crystal & space group & theory & remark & photon energy at which the absorption coefficient reaches 1 μm⁻¹ [eV] \\
\hline
LiMgGa$_{2}$AlTe$_{4}$ & No. 14 & r²SCAN+rVV10 with independent particles and HSE06's gap, where absorption reaches 1 per μm & 0.40 eV above the gap & 1.28 \\